{"formula": "TlGdSe4", "sg": "P4/nbm", "xc": "r²SCAN+rVV10", "ΔE_hull [meV/atom]": 0.0, "cohesive energy Ec [eV per atom]": 3.96, "ρ [g/cm3]": 7.00, "formation energy with SOC [eV per atom]": -1.026}
{"formula": "cubic Bi2ZnS4", "sg": "Fd-3m, no. 227", "xc": "r²SCAN + SOC", "valence-band spin splitting Δv [meV]": 0.00, "VB spin-splitting coefficient α [eV Å]": 0.00, "spin splitting of the conduction band [meV]": 0.00, "linear spin-splitting coefficient of the conduction band [eV Å]": 0.00}
{"formula": "trigonal Mg2Al2Se5", "sg": "P-3m1, no. 164", "case": "point defect Be_Al, at the defect's most favorable μ limit", "xc": "r²SCAN+rVV10 with HSE06 band edges", "remark": "further charges may be stable", "ΔEf(q = +1) with the Fermi energy at the VBM [eV]": 1.28, "ΔEf(q = 0) with the Fermi energy at the VBM [eV]": 0.36, "ΔEf(q = -1) with the Fermi energy at the VBM [eV]": 0.93}
{"formula": "cubic Ca2NF (calcium nitride fluoride)", "sg": "Fd-3m, no. 227", "case": "point defect H_i", "xc": "r²SCAN with HSE06 band edges", "(+/−) charge transition level above the VBM [eV]": 1.35, "(+/−) charge transition level below the CBM [eV]": 1.65}
{"formula": "stibioclaudetite (SbAsO3)", "case": "point defect As_Sb, at the defect's most favorable μ limit", "xc": "r²SCAN+rVV10 with HSE06 band edges", "ΔEf(q = 0) with the Fermi energy at the VBM [eV]": 0.08}
{"formula": "F-43m CdTe(100) on F-43m Li2AgSb(100), fit 3", "xc": "r²SCAN+rVV10 with HSE06 band edges", "VBO (CdTe − Li2AgSb) [eV]": -1.79, "CBO (CdTe − Li2AgSb) [eV]": -1.16}
{"formula": "trigonal TlW2MoO8", "sg": "P-3m1, no. 164", "xc": "r²SCAN+U", "avg. Bader vol. (Tl) [Å^3]": 28.6, "avg. Bader vol. (W) [Å^3]": 11.9, "avg. Bader vol. (Mo) [Å^3]": 12.4, "avg. Bader vol. (O) [Å^3]": 18.0}
{"formula": "orthorhombic CaAu10Ga2", "sg": "Fmmm, no. 69", "xc": "r2SCAN", "avg. Bader vol. (Ca) [Å^3]": 13.9, "avg. Bader vol. (Au) [Å^3]": 20.8, "avg. Bader vol. (Ga) [Å^3]": 11.7}
{"formula": "rhombohedral Ba3LaIrO6", "sg": "R-3c, no. 167", "xc": "r2SCAN", "lattice vibrational free energy at 50 K [meV/atom]": 46, "lattice vibrational free energy at 100 K [meV/atom]": 43, "lattice vibrational free energy at 200 K [meV/atom]": 28, "lattice vibrational free energy at 298 K [meV/atom]": 4, "lattice vibrational free energy at 600 K [meV/atom]": -109, "lattice vibrational free energy at 1000 K [meV/atom]": -317}
{"formula": "K3Ta4O12", "sg": "Im-3m", "case": "neutral O vacancy", "xc": "r2SCAN", "net magnetic moment of the vacancy supercell relative to the pristine supercell [μ_B]": -2.66}
{"formula": "cubic Nb3Al3C", "sg": "Fd-3m, no. 227", "xc": "r2SCAN", "superconducting pairing gap [meV]": 0.35, "relative spread of the superconducting gap [%]": 67, "London penetration depth λL [nm]": 91, "coherence length [nm]": 120, "phonon-enhanced Sommerfeld coefficient [mJ/(K² mol of formula units)]": 10, "N(EF) for both spins [per eV per atom]": 0.41}
{"formula": "V4S9Br4", "sg": "P4/nmm", "xc": "r²SCAN+rVV10", "shear modulus of elasticity [GPa]": 9.0, "Young's modulus E [GPa]": 23.0, "Poisson's ratio": 0.28, "ρ [g/cm3]": 3.22, "K [GPa]": 16.9, "universal anisotropy index A^U": 3.5}
{"formula": "Pd3GaO6", "sg": "Cmmm", "xc": "r2SCAN", "Pd-4d N(EF) per eV per Pd atom": 0.51, "Ga-4s N(EF) per eV per Ga atom": 0.002, "Ga-4p N(EF) per eV per Ga atom": 0.082, "O-2p N(EF) per eV per O atom": 0.23}
{"formula": "trigonal Ga2HfF6", "sg": "P-3m1, no. 164", "xc": "r²SCAN+rVV10", "mean atoms-in-molecules (AIM) charge on Ga [e]": 0.86, "mean atoms-in-molecules (AIM) charge on Hf [e]": 2.93, "mean atoms-in-molecules (AIM) charge on F [e]": -0.77}
{"formula": "hexagonal V4GaAlN2", "sg": "P-6m2, no. 187", "xc": "r2SCAN", "heat of formation [eV per atom]": -0.88}
{"formula": "triclinic C18H12N6NiS4", "sg": "P-1, no. 2", "xc": "r²SCAN+rVV10", "m*_DOS (electrons) [m0]": 8.3, "effective density of states for electrons at room temperature [cm^-3]": 6e+20, "ΔE to next CB [eV]": 0.00, "mh* [m0]": 27, "DOS effective mass m*_DOS (holes) [m0]": 11, "Nv at room temperature [cm^-3]": 8.9e+20}
{"formula": "monoclinic HgZn2Se3", "sg": "Cc, no. 9", "case": "free carriers (electrons)", "xc": "HSE06 + SOC", "peak thermoelectric power factor per relaxation time at room temperature [×10¹⁰ W/(m K² s)]": 1.3, "peak thermoelectric power factor per relaxation time at 600 K [×10¹⁰ W/(m K² s)]": 3.4, "peak thermoelectric power factor per relaxation time at 900 K [×10¹⁰ W/(m K² s)]": 6.2}
{"formula": "monoclinic In2Te5 (diindium pentatelluride)", "sg": "C2/m, no. 12", "case": "2D form, 2-layer-thick film", "xc": "PET-OMAD-S+D3(BJ) (machine-learned potential)", "energy of cleavage [J/m²]": 0.65}
{"formula": "tetragonal Mg2Zn2In", "sg": "P4/mbm, no. 127", "xc": "r2SCAN", "resistivity–mean free path product along the worst axis [×10⁻¹⁶ Ω m²]": 13.5}
{"formula": "ScNbMn4", "sg": "R3m", "xc": "r2SCAN", "DOS(EF) [per eV per atom]": 0.75}
{"formula": "orthorhombic Cu3Ga", "sg": "Pmmn, no. 59", "xc": "r2SCAN", "heat of formation [eV per atom]": -0.10}
{"formula": "monoclinic SrSnSe2", "sg": "P2_1/c, no. 14", "case": "Mössbauer signal from 119Sn nuclei", "xc": "r²SCAN+rVV10", "Sn isomer shift relative to CaSnO3 or SnO2 [mm/s]": 3.24, "quadrupole splitting ΔEQ of Sn [mm/s]": 0.91, "Vzz(Sn) [×10²¹ V/m²]": -10.9, "EFG asymmetry parameter η at the Sn site": 0.23}
{"formula": "BeGeP2", "sg": "I-42d", "xc": "PET-OMAD-S (machine-learned potential)", "heat of formation [eV per atom]": -0.28}
{"formula": "cubic Rb2NaAsF6", "sg": "Fm-3m, no. 225", "xc": "DD-r²SCANH", "theoretical minimum direct energy gap [eV]": 8.580}
{"formula": "Fe7Pd6", "sg": "Pbam", "xc": "r2SCAN", "V/N [Å³ per atom]": 13.5}
{"formula": "tetragonal Mg3CuAu12", "sg": "P4/mmm, no. 123", "xc": "r2SCAN", "V/N [Å³ per atom]": 17.0}
{"formula": "monoclinic BiSb3O8", "sg": "C2, no. 5", "xc": "PBEsol", "bulk elastic modulus [GPa]": 93}
{"formula": "GaF3(0001) deposited on SrCl2(111)", "xc": "r²SCAN+rVV10", "smallest cross-interface atomic separation [Å]": 2.24}
{"formula": "Rb2MnCl5", "sg": "I4mm", "xc": "r²SCAN+U+rVV10", "shear modulus of elasticity [GPa]": 7.0, "Young's modulus E [GPa]": 18.3, "Poisson's ratio": 0.31, "ρ [g/cm3]": 2.82, "K [GPa]": 16.5, "universal anisotropy index A^U": 0.49}
{"formula": "NaFePb2O6", "sg": "R3", "xc": "r2SCAN", "heat of formation [eV per atom]": -1.26}
{"formula": "BaPdV2O8", "sg": "P-3", "xc": "r²SCAN shifted to the HSE06 gap", "direct absorption edge (α = 1 μm⁻¹) [eV]": 3.45, "theoretical absorption onset relative to the band gap [eV]": 0.11, "direct absorption edge (α = 10 μm⁻¹) [eV]": 3.58, "direct absorption coefficient at 589 nm [per μm]": 0.00, "ideal PCE at 0.5 μm absorber thickness (direct transitions only) [%]": 1.4}
{"formula": "triclinic C17H9Cl2NO3Pb", "sg": "P-1, no. 2", "xc": "r²SCAN+rVV10", "hydrostatic pressure coefficient of the energy gap [meV/GPa]": -212, "theoretical dE_g/d ln V [eV]": 2.54, "theoretical direct-gap volume deformation potential aV [eV]": 2.47, "K [GPa]": 12.0}